Simulation summary

1. orthorhombic AlF7LuRb (Cmcm, orthorhombic): r²SCAN net magnetic moment 0.00 μB per atom
2. trigonal Au2PtSc3 (P-3m1, trigonal): AM05 density of states within about 0.4 eV of the Fermi level 0.729 states/eV per atom, energy of mixing from ScAu and ScPt in the Pm-3m structure 2.887 meV/atom
3. tetragonal yttrium dicarbide, uniaxial [001] strain of -3%, laterally clamped: r²SCAN density of states within about 0.2 eV of the Fermi level 0.230 states/eV per atom, mean Fermi velocity 10.11 10⁵ m/s, Drude plasma energy (mean over directions) 7.189 eV, Drude plasma energy (in the basal plane) 6.467 eV, Drude plasma energy (along c) 8.449 eV, resistivity times mean free path, ρλ (mean over directions) 10.34 10⁻¹⁶ Ω m²
4. Rb2(N3)Cl (I4/mmm): r²SCAN density 2.90 g/cm³, energy above competing phases 32 meV/atom, cohesive energy 3.69 eV/atom
5. rock-salt scandium antimonide: GGA-PBEsol resistivity at 300 K 15.3 μΩ cm
6. hexagonal AgBaP (P-6m2, hexagonal): r2SCAN+rVV10 formation energy -0.87 eV per atom
7. LiYSe2 (P3m1): r²SCAN density 4.16 g/cm³, energy above competing phases 21 meV/atom, cohesive energy 4.63 eV/atom
8. rhombohedral YAlO3 (yttrium orthoaluminate) (R-3c, rhombohedral): PET-MAD, harmonic (on a structure that the potential relaxed and DFT didn't) lowest optical phonon at Γ (negative if imaginary) by a learned potential 49 cm⁻¹, highest phonon at Γ without the LO shift by a learned potential 775 cm⁻¹, lowest phonon among the waves that double the cell (negative if imaginary) by a learned potential 46 cm⁻¹, most imaginary phonon (negative, or 0 if there is none) by a learned potential 0 cm⁻¹, top of the phonon spectrum by a learned potential 822 cm⁻¹, mean phonon frequency by a learned potential 396 cm⁻¹
9. SnS co-doped with 10^18.8 cm⁻³ Na and 10^18.8 cm⁻³ Cl and grown at 375 °C with an anion share of 1: VASP (PBEsol with hybrid band edges) log10 of the holes per cm³ 18.74, acceptor level 0.00140 eV, log10 of the solubility per cm³ 15.97, supersaturation 0.175 eV
10. cubic AlBa2O6Sb (Fm-3m, cubic): G₀W₀@r2SCAN least direct gap by G0W0 from r2SCAN 3.94 eV, excess of the least direct gap over the band gap by G0W0 from r2SCAN 0.00 eV
11. orthorhombic CuO4Y2 (Cmce, orthorhombic): r²SCAN density 5.80 g/cm³, energy above competing phases 16 meV/atom, cohesive energy 6.32 eV/atom
12. NdAgTi2O6 (R32): r²SCAN (remark: 4f moments left out) net magnetic moment 0.00 μB per atom
13. orthorhombic CsOSeTi (Pmm2, orthorhombic): DFT-LDA density 4.615 g/cm³, mean distance to the nearest neighbour 2.267 Å, lattice constant a 3.478 Å, lattice constant b 4.113 Å, lattice constant c 6.936 Å, mean distance from the O site to its 2 nearest neighbours 1.885 Å
14. tetragonal Au4Cd4Cs (P4/mmm, tetragonal): r2SCAN+rVV10 formation energy -0.16 eV per atom
15. rhombohedral aluminum carbide, (0001) plane strained biaxially by +1%, remaining dimensions unchanged: r2SCAN+D4 calculated band gap 1.69 eV [experiment: unstrained Al4C3 (R-3m): band gap = 3.0 eV (approximate value)]
16. cubic Cl3InMg (Pm-3m, cubic): r²SCAN formation energy -1.67 eV per atom